First-principles data

## TiIrCuAl (space group F4̄3m)
r2SCAN results
conventional cell volume: 222.7 Å³
number of formula units Z: 4
volume per atom: 13.92 Å³

## Sr₆ZrO₈ (space group Fm3̄m)
r2SCAN results
unit cell volume: 1044 Å³
number of formula units Z: 4

## V₂Ir₃Hg (space group P4/mmm)
PET-OMAD-S (machine-learned potential) results
conventional cell volume: 87.28 Å³
number of atoms in the cell: 6

## RbLuSe₂ (space group R3̄m)
PBE results
unit-cell volume (hexagonal axes, 12 atoms): 359.5 Å³
volume per atom: 29.96 Å³

## Ga₂AlTe₃ (space group C2/m)
rev-vdW-DF2 results
cell volume: 740.8 Å³
number of atoms in the cell: 24
volume per atom: 30.87 Å³

## Ca₄N₂HI (space group R3̄m)
PET-OMat-S (machine-learned potential) results
volume of the conventional unit cell (hexagonal axes, 24 atoms): 471.1 Å³

## Cd₄SnSiO₈ (space group P2/m)
PBEsol results
cell volume V (14 atoms): 164.5 Å³

## Zr4PdAg (space group P4/mmm)
PET-OMat-S (machine-learned potential) results
cell volume V (6 atoms): 125.4 Å³

## Li₂(N₃)Cl (space group Pmc2₁)
PBE results
conventional cell volume (12 atoms): 238.3 Å³
volume per atom: 19.86 Å³

## CsIn₂ (space group Imma)
r2SCAN results
conventional cell volume: 439.8 Å³
number of atoms in the cell: 12

## PdCuSn8 (space group C222)
revPBE results
unit cell volume (20 atoms): 515.4 Å³

## scheelite-type CaMoO₄ (space group I4₁/a)
r2SCAN results
volume of the conventional unit cell (24 atoms): 310.8 Å³
volume per atom: 12.95 Å³